According to r2SCAN+rVV10, trigonal AgYTe2 (10-12) (P3m1, trigonal) (terminated by AgTe over Y, from the bulk band edges) has a surface ionization potential of 5.19 eV. According to DFT-r2SCAN, monoclinic Ag9Li3Te2 (102) (P2_1/m, monoclinic) has an E_vac − E_F of 3.79 eV.